DFT results

GdFeGa2 (space group Cmmm); PET-OMat-S (machine-learned potential); cell volume V (16 atoms): 307.3 Å³
Li₈Zn₅Pb₃ (space group P4̄3m); r²SCAN; cell volume V (Z = 1): 271.0 Å³
Ga3As2P (space group I-4m2); GGA-PBE; cell volume V (Z = 2): 272.5 Å³; volume per atom: 22.71 Å³
CaPd₂As (space group Pnma); GGA-PBEsol; cell volume V (Z = 4): 288.3 Å³; volume per atom: 18.02 Å³
MgCd₂Zn₄Te₇ (space group R3m); HSE; cell volume V (hexagonal axes): 1318 Å³; number of atoms in the cell: 42; volume per atom: 31.38 Å³
SnSi₇ (space group P4̄m2); GFN1-xTB (tight binding); cell volume V: 184.3 Å³; number of formula units Z: 1; volume per atom: 23.03 Å³
NbMoN (space group P4/nmm); HSE; cell volume V (6 atoms): 73.10 Å³
Co3(AsO4)2 (space group I-4); r2SCAN+U; cell volume V (Z = 6): 884.5 Å³
Ce₂O₂Cl₅ (space group Cmmm); r²SCAN; cell volume V: 487.7 Å³; number of atoms in the cell: 18
L21 Fe₂TaGa; r²SCAN; cell volume V (16 atoms): 213.0 Å³
CaLaRu₄P₄ (space group Cmmm); LDA; cell volume V: 319.0 Å³; number of formula units Z: 2; volume per atom: 15.95 Å³
CuAuIn (space group Imma); PET-OMat-S (machine-learned potential); cell volume V (Z = 4): 236.3 Å³
Cd4MgS3Te2 (space group R3m); LDA; cell volume V (hexagonal axes): 824.0 Å³; number of atoms in the cell: 30
HfZr4Ti2TcSe16 (space group C2/m); r2SCAN+rVV10; cell volume V (Z = 2): 1164 Å³
PtCu₂Al (space group P4/mmm); HISS; cell volume V (Z = 1): 52.47 Å³
TaSi (space group P4/nmm); r²SCAN; cell volume V (4 atoms): 62.36 Å³
CeAg₂CuCl₈ (space group P1̄); r2SCAN+U+rVV10; cell volume V (Z = 1): 288.8 Å³
Y₄HfN₅ (space group C2/m); r²SCAN; cell volume V (Z = 2): 277.6 Å³
FrLuSe₂ (space group R3̄m); r²SCAN; cell volume V (hexagonal axes): 385.0 Å³; number of atoms in the cell: 12; volume per atom: 32.08 Å³
Sr₂RuCuSi₂ (space group P4̄m2); GGA-PBEsol; cell volume V (6 atoms): 138.2 Å³; volume per atom: 23.04 Å³
MgHf₂Ni₄Al (space group P3̄m1); GGA-PBEsol; cell volume V (8 atoms): 115.4 Å³
HfTeS (space group P3m1); r2SCAN+rVV10; cell volume V (3 atoms): 79.68 Å³; volume per atom: 26.56 Å³
CrFeB₈ (space group P2/m); GGA-PBE; cell volume V: 72.87 Å³; number of atoms in the cell: 10
LiSr₂TaO₅ (space group Imma); HSEsol; cell volume V (Z = 4): 473.8 Å³; volume per atom: 13.16 Å³